r2SCAN meta-GGA gives Rh7Ru5 (R-3m, No. 166) a volume of the conventional unit cell (hexagonal axes) of 982.1 Å³, a number of formula units Z of 6 and a volume per atom of 13.64 Å³. r2SCAN meta-GGA gives VTi4C4N (I4/m, No. 87) a volume of the conventional unit cell (20 atoms) of 195.6 Å³ and a volume per atom of 9.780 Å³. SevenNet-0 (machine-learned potential) predicts that Ga3AlSbAs3 (Pm) has a volume of the conventional unit cell of 201.0 Å³ and a number of atoms in the cell of 8. PET-OMat-S (machine-learned potential) predicts that Pb2Ba3Ge2 (Immm, No. 71) has a volume of the conventional unit cell of 518.0 Å³ and a number of atoms in the cell of 14. PET-OMat-S (machine-learned potential) gives InGa3Al2N6 (Cm) a volume of the conventional unit cell of 288.4 Å³ and a number of atoms in the cell of 24. GGA-PBEsol predicts that RhPdYMg (F-43m, No. 216) has a volume of the conventional unit cell of 283.2 Å³ and a number of atoms in the cell of 16. r2SCAN+rVV10 gives ZnBe3Po2Te2 (Pm, No. 6) a volume of the conventional unit cell (Z = 1) of 200.6 Å³. r2SCAN meta-GGA predicts that Hf2AuC (P63/mmc) has a volume of the conventional unit cell of 131.0 Å³ and a number of atoms in the cell of 8. r2SCAN meta-GGA gives AgCu4Er (F-43m, No. 216) a volume of the conventional unit cell (Z = 4) of 349.0 Å³ and a volume per atom of 14.54 Å³. PBE+U predicts that RbAgVO3 (Cmcm) has a volume of the conventional unit cell of 389.5 Å³, a number of atoms in the cell of 24 and a volume per atom of 16.23 Å³. r2SCAN+rVV10 predicts that HfP2S6 (Fdd2, No. 43) has a volume of the conventional unit cell of 1879 Å³ and a number of formula units Z of 8. PBE+U predicts that FeBaPO5 (C2, No. 5) has a volume of the conventional unit cell of 738.7 Å³, a number of atoms in the cell of 48 and a volume per atom of 15.39 Å³. r2SCAN meta-GGA predicts that Ti2LiCO2 (P6_3/mmc, No. 194) has a volume of the conventional unit cell of 115.4 Å³ and a number of atoms in the cell of 12. r2SCAN meta-GGA predicts that Al2Au2S3Te (C2, No. 5) (remark: doubtful: two programs disagree under PBEsol) has a volume of the conventional unit cell of 372.9 Å³, a number of formula units Z of 2 and a volume per atom of 23.31 Å³. rev-vdW-DF2 gives Th2AsI2 (R-3m, No. 166) a volume of the conventional unit cell (hexagonal axes) of 503.0 Å³ and a number of atoms in the cell of 15. MACE-MPA-0 (machine-learned potential) predicts that Ag2GeSiTe4 (Fmm2) has a volume of the conventional unit cell of 1039 Å³ and a number of atoms in the cell of 32. PET-OMATPES (a learned potential that was trained on r2SCAN), at its own relaxed structure and not DFT's gives L21 MnCo2Ge a volume of the conventional unit cell (16 atoms) of 183.7 Å³ and a volume per atom of 11.48 Å³. r2SCAN meta-GGA predicts that ZrBaS3 (R-3c, No. 167) has a volume of the conventional unit cell (hexagonal axes, 30 atoms) of 756.2 Å³. DFT-LDA predicts that VAsP (C2/m, No. 12) has a volume of the conventional unit cell of 171.8 Å³, a number of formula units Z of 4 and a volume per atom of 14.32 Å³. PET-OMAD-S (machine-learned potential) predicts that rock-salt AgCl (Fm-3m) has a volume of the conventional unit cell of 161.5 Å³ and a number of atoms in the cell of 8. GGA-PBE predicts that Nb4TaP5 (P-6m2, No. 187) has a volume of the conventional unit cell of 159.9 Å³ and a number of formula units Z of 1. r2SCAN+rVV10 predicts that In6Se7 (P2_1/m, No. 11) has a volume of the conventional unit cell of 669.2 Å³ and a number of atoms in the cell of 26. PET-MAD-S 1.6 (machine-learned potential) predicts that SnGe2Te3 (Cm) has a volume of the conventional unit cell (Z = 2) of 358.2 Å³. GGA-PBE gives TaW3 (P4_2/mmc, No. 131) a volume of the conventional unit cell (Z = 2) of 134.7 Å³.